Task: estimate the r2SCAN+rVV10 result for Cs₅AcTe₈ (space group I-4).
Answer: cell volume (28 atoms) 1342 Å³

Task: estimate the PET-OMat-S (machine-learned potential) result for Hf2Fe3Sn (space group P63/mmc).
Answer: cell volume 188.7 Å³ and number of formula units Z 2

Q: What does HISS give for HfTi₅N₆ (space group P-6m2)?
A: The cell volume is 115.3 Å³ and the number of formula units Z is 1.

Task: estimate the GGA-PBEsol result for CsSnI₃ (space group I4/mcm).
Answer: cell volume 906.5 Å³ and number of formula units Z 4

Q: What does GGA-PBEsol give for Ba2CaS3 (space group Immm)?
A: The cell volume is 344.9 Å³ and the number of formula units Z is 2.

Q: What does GGA-PBEsol give for Fe₃GeAl₂ (space group P4/mmm)?
A: The cell volume is 68.70 Å³ and the number of atoms in the cell is 6.

Task: estimate the r²SCAN result for Cs₂Au₅In₈ (space group P-3m1).
Answer: cell volume (Z = 1) 440.1 Å³ and volume per atom 29.34 Å³

Task: estimate the MACE-MPA-0+D3(BJ) (machine-learned potential) result for Hf₂ZrTiO₈ (space group C222).
Answer: cell volume 326.4 Å³, number of formula units Z 2 and volume per atom 13.60 Å³

Q: What does r²SCAN give for W₂RhCu (space group I4/mmm)?
A: The cell volume (8 atoms) is 114.0 Å³ and the volume per atom is 14.24 Å³.

Task: estimate the GGA-PBEsol result for Mn₂FePtNiPd₇ (space group Cm).
Answer: cell volume (24 atoms) 333.3 Å³ and volume per atom 13.89 Å³

Task: estimate the r²SCAN result for Sc₆C₃As (space group P2₁/m).
Answer: cell volume (Z = 2) 318.2 Å³

Q: What does r²SCAN give for Na₂Li₈O₅ (space group P4/nmm)?
A: The cell volume is 261.9 Å³ and the number of atoms in the cell is 30.

Task: estimate the DFT-LDA result for Hg₂PoTe (space group P4/mmm).
Answer: cell volume 111.3 Å³ and number of atoms in the cell 4

Q: What does r2SCANh give for PdSb32O47 (space group P1)?
A: The cell volume is 1383 Å³ and the number of formula units Z is 1.

Q: What does GGA-PBEsol give for InGaSe₃ (space group R32)?
A: The cell volume (hexagonal axes, 30 atoms) is 698.7 Å³.

Q: What does r2SCAN+SOC give for Sc2CF2 (space group P-3m1)?
A: The cell volume is 62.81 Å³ and the number of formula units Z is 1.